Calculated properties

According to r2SCAN meta-GGA, orthorhombic Cr1 P1 Ta1 [No. 62] has a net magnetic moment μ of 0.60 μ_B/atom.

According to HSEsol, orthorhombic Li1 Na1 Te1 [No. 62] has a net magnetic moment μ of 0.00 μ_B/atom.

According to DFT (PBE), cubic Mo1 Ti1 [No. 221] has a net magnetic moment μ of 0.00 μ_B/atom.

According to r2SCAN meta-GGA, cubic Ir1 Sc1 Te1 [No. 216] has a net magnetic moment μ of 0.00 μ_B/atom.

At the HSEsol level, orthorhombic Ba2 S3 Si1 Te1 [No. 62] shows a net magnetic moment μ of 0.00 μ_B/atom.

At the r2SCAN meta-GGA level, Ti2CoIrP2 [Pmc21] shows a net magnetic moment μ of 0.00 μ_B/atom.

According to r2SCAN meta-GGA, triclinic Be1 Li2 O4 Sr2 [No. 2] has a net magnetic moment μ of 0.00 μ_B/atom.

According to r2SCAN+rVV10, tetragonal I5 Pd1 Rb2 [No. 123] has a net magnetic moment μ of 0.00 μ_B/atom.